r2SCAN+rVV10 predicts that double perovskite Cs₂KScCl₆ has a centre of the filled Cs p states of -6.00 eV.
r2SCAN+rVV10 predicts that CsCaMgCl₅ (space group No. 15) has a centre of the filled Cs p states of -5.45 eV and a height of the Cl p band's lower edge above the Cs p band's upper edge of 3.10 eV.
DFT-PBEsol predicts that cesium hexafluorohafnate (space group No. 164) has a centre of the filled Cs p states of -3.82 eV.
DFT-r2SCAN predicts that Cs₂KScF₆ (space group No. 225) has a centre of the filled Cs p states of -4.39 eV and a height of the F p band's lower edge above the Cs p band's upper edge of 2.08 eV.